Simulation summary

compound  symmetry  method  result
Ba2TiSnO6  Fm-3m  CHGNet 0.3.0 (machine-learned potential)  unit cell volume (Z = 4) 555.5 Å³; volume per atom 13.89 Å³
weberite-type Gd3NbO7  C2221  DFT-PBEsol  unit cell volume 595.6 Å³; number of formula units Z 4; volume per atom 13.54 Å³
vacancy-ordered double perovskite Cs2PtBr6  Fm-3m  DFT (r2SCAN)  unit cell volume 1259 Å³; number of atoms in the cell 36
cubic Er2Fe8Co13B6  Fm-3m  DFT-PBE  unit cell volume (116 atoms) 1231 Å³
monoclinic CaAl2O4  P21/m  B3LYP  unit cell volume 147.1 Å³; number of formula units Z 2
tetragonal CaScAl6  P4/mmm  DFT-PBEsol  unit cell volume 144.2 Å³; number of atoms in the cell 8; volume per atom 18.03 Å³
ceria (CeO2)  -  PET-OMat-S (machine-learned potential)  unit cell volume (12 atoms) 163.1 Å³
tetragonal Yb2InSi2  P4/mbm  DFT (r2SCAN)  unit cell volume 215.4 Å³; number of formula units Z 2